monoclinic F₄InO₂ [C2/m]; r2SCAN+rVV10; O–O nearest-neighbor distance 1.14 Å; d_NN(In–F) 2.18 Å
trigonal CaMnSe₂ [P3̄m1]; r²SCAN; m_e* (∥ ab) 0.53 m_0; electron effective mass along c 1.3 m_0
GeO₂(101̄1) [P3₁21] on a GaPO₄(101̄2) [P3₁21] substrate; r2SCAN+rVV10; minimum atom–atom distance between film and substrate 1.77 Å; interface dipole Δ -1.56 eV
monoclinic EuN₃Re [C2/c]; r²SCAN; 2p-projected electron count per N site in the occupied bands 3.9; VBM-referenced center of mass of the occupied N 2p partial DOS -4.46 eV
rhombohedral Ag₃BiInSn [R3]; MS-PBEl; D(E) averaged from about 0.2 eV below to about 0.2 eV above E_F 0.353 states/eV per atom
orthorhombic PdS₄U₂ [Fdd2], (121) face, top layer U, then 3 S; r²SCAN; electron work function 4.27 eV
Y2Ni4AsP3 [P-4m2]; r²SCAN; L* 75; CIELAB a* (+ red, − green) -2; colour coordinate b* 0.00; C*_ab 2
tetragonal Nb₂Ni [I4/mcm]; r²SCAN; softest optical mode frequency at q = 0 (negative if unstable) 88.84 cm^-1